crystal	symmetry	system	functional	remark	WF [eV]
inverse Heusler Fe₂CoSi(210) surface	F4̄3m, no. 216	-	DFT (r2SCAN)	-	4.34
Ba7 Ir6 O19(201) surface	C2/m, no. 12	BaO-terminated, with Ir beneath	DFT (r2SCAN)	-	3.53
Al1 Fe2 Mo1(110) surface	Fm3̄m, no. 225	Al1 Fe2 Mo1-terminated, with Al1 Fe2 Mo1 beneath	DFT (r2SCAN)	-	4.72
Sc2 Te1	-	(100) slab, around 8 angstroms thick, outermost scandium swapped out for indium	vdW-DF3-opt1	-	4.22
Ag2 Ca3 Pd1(001) surface	P4/mmm, no. 123	Ag-terminated, with Ca and Ag beneath	DFT (r2SCAN)	-	3.79
Ag1 Si1 Tm1(101̄0) surface	P6̄2m, no. 189	Ag-terminated, with Si beneath	DFT (r2SCAN)	-	4.18
Ge1 S4 Th5(103) surface	Immm, no. 71	-	DFT (r2SCAN)	-	2.77
Mn1 Mo1 Ta4(001) surface	P4/mmm, no. 123	spin-paired calculation	DFT (r2SCAN)	-	3.96
Co1 Si2 W1 Zr1(100) surface	I4̄m2, no. 119	7.5-Å-thick slab	rVV10	doubtful	4.82
LaRu2Al2B	P4/mmm	(101) surface, ending in Al over LaRu	DFT (r2SCAN)	-	3.67
O1 Pb3 Zr5(112̄2) surface	P6₃/mcm, no. 193	-	DFT-PBEsol	-	3.81
Ta3B2	P4/mbm	(110) surface, ending in half a plane of Ta over 2 Ta	DFT (r2SCAN)	-	4.28
Ti2NiP5	Pnma	(101) surface, ending in Ni over 2 P	DFT (r2SCAN)	-	4.58
Cu5 Sb1	-	(010) slab, around 8 angstroms thick, outermost antimony swapped out for arsenic	DFT-PBEsol	-	4.61
Ti2Ta	I4/mmm	(110) surface	DFT (LDA)	-	4.76
Mo1 S2 Ta1 Te2(0001) surface	R3̄m, no. 166	-	optB86b-vdW	-	6.13